Computed values

With r2SCAN, we obtain for C3Cr2Ta2 (C2/m, monoclinic) a total magnetic moment per atom of 0.0 μB per atom. Calculations on CrMo3Rh6 (P21/m, monoclinic) with r2SCAN yield a total magnetic moment per atom of 0.0 μB per atom. Calculations on PdW3 (P4/nmm, tetragonal) with r2SCAN yield a total magnetic moment per atom of 0.0 μB per atom. Calculations on BaCo2F8Mg (P-1, triclinic) with r2SCAN+U yield a total magnetic moment per atom of 0.0 μB per atom. Calculations on MnO6Pd2 (Pnnm, orthorhombic) with r2SCAN yield a total magnetic moment per atom of 0.0 μB per atom. Calculations on B2FeOs4Sc2W (P4/mbm, tetragonal) with r2SCAN (remark: the magnetic order is undecided) yield a total magnetic moment per atom of 0.0 μB per atom. Calculations on Ag3Ti (P63/mmc, hexagonal) ((0001) in-plane biaxial strain of +2%, no out-of-plane cell relaxation) with optB88-vdW yield a total magnetic moment per atom of 0.3 μB per atom. Calculations on BMn3Zn3 (Fd-3m, cubic) with r2SCAN yield a total magnetic moment per atom of 1.4 μB per atom.